Computed values

| Crystal | Symmetry | Theory | Optical absorption per unit volume of a small spherical particle in water between 400 and 700 nm [μm²/μm³] | Optical absorption per unit volume of a small spherical particle in water between 700 and 1350 nm [μm²/μm³] |
|---|---|---|---|---|
| Co3La2P4Ru | P-4m2, #115 | r2SCAN | 16 | 5.5 |
| B2CuRh5Sc2 | P4/mbm, #127 | r2SCAN | 14 | 4.6 |
| LaPd4Sr | F-43m, #216 | r2SCAN | 16 | 4.5 |
| CoH6Rb4 | Im-3m, #229 | r2SCAN | 2.8 | 16 |
| GeNZr2 | P63/mmc, #194 | r2SCAN | 15 | 5.8 |
| Al4IrRhY2 | Amm2, #38 | r2SCAN | 19 | 6.1 |
| GeSi3Ti2 | C2221, #20 | r2SCAN | 11 | 5.5 |
| GaPt2YZn | I-4m2, #119 | r2SCAN | 24 | 4.0 |
| Mg3Pd12Sb | P4/mmm, #123 | r2SCAN | 16 | 4.6 |
| AgSc3Zn8 | P3m1, #156 | r2SCAN | 18 | 4.3 |